Computed values

Crystal	Space group	expt.	Theory	Result
AuSb2 (gold diantimonide)	Cmcm, #63	AuSb2 (Pa-3): formation enthalpy -4.65 kcal/mol (298 K); AuSb2 (cubic, Pa-3): density 9.98 g/cm³	r2SCAN+rVV10	energy above hull 42 meV/atom; cohesive energy 3.15 eV/atom; states at Fermi level 0.42 per eV per atom; unenhanced Sommerfeld coefficient 3.00 mJ/(mol K²); density 9.90 g/cm³; formation energy with spin-orbit coupling -0.026 eV/atom
Y2VRu3	Cmmm, #65	-	r2SCAN	energy above hull 103 meV/atom; cohesive energy 5.54 eV/atom; states at Fermi level 0.32 per eV per atom; unenhanced Sommerfeld coefficient 4.56 mJ/(mol K²); density 8.45 g/cm³
Sc2MgCo2	P4/m, #83	-	r2SCAN	energy above hull 125 meV/atom; cohesive energy 3.96 eV/atom; states at Fermi level 0.37 per eV per atom; unenhanced Sommerfeld coefficient 4.40 mJ/(mol K²); density 4.44 g/cm³
Y2Ni3IrP4	P-4m2, #115	-	r2SCAN	energy above hull 87 meV/atom; cohesive energy 5.32 eV/atom; states at Fermi level 0.41 per eV per atom; unenhanced Sommerfeld coefficient 9.7 mJ/(mol K²); density 7.60 g/cm³; formation energy with spin-orbit coupling -1.034 eV/atom
PtAu8	I4/mmm, #139	-	r2SCAN	energy above hull 5 meV/atom; cohesive energy 3.67 eV/atom; states at Fermi level 0.26 per eV per atom; unenhanced Sommerfeld coefficient 5.58 mJ/(mol K²); density 18.96 g/cm³; formation energy with spin-orbit coupling 0.004 eV/atom
Ba2Ag3Sn5	P-4m2	-	r2SCAN	energy above hull 87 meV/atom; cohesive energy 3.25 eV/atom; states at Fermi level 0.31 per eV per atom; unenhanced Sommerfeld coefficient 7.4 mJ/(mol K²); density 6.86 g/cm³; formation energy with spin-orbit coupling -0.351 eV/atom
Ti5Ru4Rh	P4/mmm, #123	-	r2SCAN	energy above hull 3 meV/atom; cohesive energy 6.24 eV/atom; states at Fermi level 0.39 per eV per atom; unenhanced Sommerfeld coefficient 9.1 mJ/(mol K²); density 8.57 g/cm³
SrPd4Si	Pmma, #51	-	r2SCAN	energy above hull 112 meV/atom; cohesive energy 4.42 eV/atom; states at Fermi level 0.33 per eV per atom; unenhanced Sommerfeld coefficient 4.68 mJ/(mol K²); density 8.32 g/cm³
Fe3CoB4	Pm	-	r2SCAN	energy above hull 30 meV/atom; cohesive energy 5.68 eV/atom; states at Fermi level 0.41 per eV per atom; unenhanced Sommerfeld coefficient 7.68 mJ/(mol K²); density 7.03 g/cm³
NaCuScTe3	P21/m	-	r2SCAN+rVV10	energy above hull 46 meV/atom; cohesive energy 3.75 eV/atom; states at Fermi level 0.35 per eV per atom; unenhanced Sommerfeld coefficient 4.98 mJ/(mol K²); density 5.23 g/cm³; formation energy with spin-orbit coupling -0.915 eV/atom
LaFe4Sn6	I-42m, #121	-	r2SCAN	energy above hull 137 meV/atom; cohesive energy 3.90 eV/atom; states at Fermi level 0.40 per eV per atom; unenhanced Sommerfeld coefficient 10.4 mJ/(mol K²); density 7.67 g/cm³; formation energy with spin-orbit coupling -0.067 eV/atom
Fe5Ga	Cmmm, #65	-	r2SCAN	energy above hull 23 meV/atom; cohesive energy 4.43 eV/atom; states at Fermi level 0.52 per eV per atom; unenhanced Sommerfeld coefficient 7.32 mJ/(mol K²); density 7.99 g/cm³
Ba3YbTa2O9	P-3m1, #164	-	r2SCAN	energy above hull 0.0 meV/atom; cohesive energy 6.65 eV/atom; states at Fermi level 0.24 per eV per atom; unenhanced Sommerfeld coefficient 8.4 mJ/(mol K²); density 8.23 g/cm³; formation energy with spin-orbit coupling -3.344 eV/atom
YbRhIn4	Pmma, #51	-	r2SCAN	energy above hull 26 meV/atom; cohesive energy 3.37 eV/atom; states at Fermi level 0.40 per eV per atom; unenhanced Sommerfeld coefficient 5.70 mJ/(mol K²); density 8.99 g/cm³; formation energy with spin-orbit coupling -0.525 eV/atom
LaPd5Sb2	Immm, #71	-	r2SCAN	energy above hull 90 meV/atom; cohesive energy 4.34 eV/atom; states at Fermi level 0.58 per eV per atom; unenhanced Sommerfeld coefficient 10.96 mJ/(mol K²); density 9.48 g/cm³; formation energy with spin-orbit coupling -0.649 eV/atom
La2Ag2Sn	Immm, #71	-	r2SCAN	energy above hull 90 meV/atom; cohesive energy 3.86 eV/atom; states at Fermi level 0.78 per eV per atom; unenhanced Sommerfeld coefficient 9.20 mJ/(mol K²); density 7.60 g/cm³; formation energy with spin-orbit coupling -0.491 eV/atom
UCu4Au	F-43m, #216	Sommerfeld coefficient 102 mJ/(mol K²) (AuBe5 type, polycrystal, fit 2-30 K, below magnetic ordering)	r2SCAN	energy above hull 0.0 meV/atom; cohesive energy 4.21 eV/atom; states at Fermi level 0.58 per eV per atom; unenhanced Sommerfeld coefficient 8.16 mJ/(mol K²); density 12.64 g/cm³; formation energy with spin-orbit coupling -0.155 eV/atom
Nb2NiS5	Cmcm	-	r2SCAN+rVV10	energy above hull 43 meV/atom; cohesive energy 5.27 eV/atom; states at Fermi level 0.14 per eV per atom; unenhanced Sommerfeld coefficient 2.64 mJ/(mol K²); density 4.27 g/cm³
Fe4Ni5Pt3	P-1	-	r2SCAN	energy above hull 81 meV/atom; cohesive energy 5.08 eV/atom; states at Fermi level 0.73 per eV per atom; unenhanced Sommerfeld coefficient 20.8 mJ/(mol K²); density 12.29 g/cm³; formation energy with spin-orbit coupling -0.159 eV/atom
Rh2ZrSn	Pmmn	-	r2SCAN	energy above hull 34 meV/atom; cohesive energy 5.77 eV/atom; states at Fermi level 0.50 per eV per atom; unenhanced Sommerfeld coefficient 4.72 mJ/(mol K²); density 10.14 g/cm³; formation energy with spin-orbit coupling -0.804 eV/atom
Y2ScCu4Si4	Immm, #71	-	r2SCAN	energy above hull 34 meV/atom; cohesive energy 4.87 eV/atom; states at Fermi level 0.19 per eV per atom; unenhanced Sommerfeld coefficient 5.1 mJ/(mol K²); density 5.50 g/cm³
CePrN2	R-3m	-	r2SCAN	energy above hull 0.0 meV/atom; states at Fermi level 0.52 per eV per atom; unenhanced Sommerfeld coefficient 4.92 mJ/(mol K²); density 7.59 g/cm³; net moment without the 4f moments of Pr 0.00 μB per formula unit
AcIrZn	P63/mmc	-	r2SCAN	energy above hull 0.0 meV/atom; cohesive energy 4.65 eV/atom; states at Fermi level 0.56 per eV per atom; unenhanced Sommerfeld coefficient 3.96 mJ/(mol K²); density 11.41 g/cm³; formation energy with spin-orbit coupling -0.602 eV/atom
Gd2Pd6Si	R-3m, #166	-	r2SCAN	energy above hull 0.0 meV/atom; cohesive energy 5.04 eV/atom; states at Fermi level 0.32 per eV per atom; unenhanced Sommerfeld coefficient 6.84 mJ/(mol K²); density 10.25 g/cm³